Compound  Space group  Method  Result
Li3Sr5Ag2Te5F5  P2/c  DFT-HSE06  cell volume V 896.8 Å³; number of formula units Z 2; volume per atom 22.42 Å³
TiTaPdCu  P4mm  DFT-r2SCAN  volume of the conventional unit cell 60.68 Å³; number of atoms in the cell 4; volume per atom 15.17 Å³
NiTi4S8  C2/m  DFT-r2SCAN  conventional cell volume 459.2 Å³; number of formula units Z 2
Cu2NiSn  Fm-3m  DFT-PBEsol  conventional cell volume (16 atoms) 213.6 Å³; volume per atom 13.35 Å³
PtSnSe  R3  DFT-PBE  conventional cell volume (hexagonal axes, Z = 12) 773.6 Å³
ordered Ti0.5Zr0.5GeSi  F222  DFT-HSE06  conventional cell volume (24 atoms) 384.2 Å³
NbCo4Al5  P4/mmm  DFT-HSE06  cell volume (Z = 1) 121.4 Å³; volume per atom 12.14 Å³
2H-CuAlO2  P6_3/mmc  PET-MAD-S 1.6 (machine-learned potential)  unit-cell volume 79.35 Å³; number of atoms in the cell 8
In2GaAsSb2  P3m1  DFT-PBEsol  unit cell volume (6 atoms) 183.0 Å³
Cu15O8  R-3m  DFT-r2SCAN  volume of the unit cell (hexagonal axes) 894.2 Å³; number of atoms in the cell 69
Co5WSi4  P4/mmm  DFT-r2SCAN  unit cell volume 109.4 Å³; number of atoms in the cell 10
Cu3B4S8  P-4  DFT-PBE  unit cell volume 222.6 Å³; number of formula units Z 1
CaPbHf2O6  P4/mmm  DFT-PBEsol  cell volume V (10 atoms) 136.2 Å³
CdPb2S2Se  I4/mmm  PET-OMAD-S (machine-learned potential)  conventional cell volume (12 atoms) 295.0 Å³
Ta2C  Pnma  PET-OMat-S (machine-learned potential)  unit cell volume 167.3 Å³; number of atoms in the cell 12
TiIrO4  Cmmm  DFT-PBEsol  unit-cell volume (Z = 2) 126.5 Å³